Simulation summary

cubic titanium nitride (TiN) (space group F4̄3m) by LDA → average linear thermal expansion coefficient at room temperature 2.930 ppm/K, mode-averaged Grüneisen parameter at room temperature 0.756, constant-pressure heat capacity at room temperature 36.88 J/(mol K), standard entropy at 298.15 K 32.24 J/(mol K) [expt.: TiN (B1-NaCl, Fm-3m): linear thermal expansion coefficient = 9.4 10⁻⁶/K; TiN (Fm-3m): heat capacity = 8.86 cal/(mol K) (298.15 K, low-temperature calorimetry), standard entropy = 7.24 cal/(mol K) (298 K, nonstoichiometric compound)]
trigonal Zr₂Ru₃Si (space group P3̄m1) by GGA-PBEsol → average linear thermal expansion coefficient at room temperature 6.939 ppm/K, mode-averaged Grüneisen parameter at room temperature 1.858, constant-pressure heat capacity at room temperature 139.98 J/(mol K), standard entropy at 298.15 K 170.94 J/(mol K)
orthorhombic Ca₅BaSi₂O₂ (space group Imm2) by GGA-PBEsol → average linear thermal expansion coefficient at room temperature 13.45 ppm/K, mode-averaged Grüneisen parameter at room temperature 1.347, constant-pressure heat capacity at room temperature 232.7 J/(mol K), standard entropy at 298.15 K 308.2 J/(mol K)
chalcopyrite cadmium silicon phosphide (CdSiP2) by PET-OMAD-S (machine-learned potential) → average linear thermal expansion coefficient at room temperature 2.106 ppm/K, mode-averaged Grüneisen parameter at room temperature 0.303, constant-pressure heat capacity at room temperature 85.64 J/(mol K), standard entropy at 298.15 K 109.36 J/(mol K) [expt.: linear thermal expansion coefficient = 11 10⁻⁶/K (along a, 300 to 570 K), standard entropy = 122.2 J/(mol K)]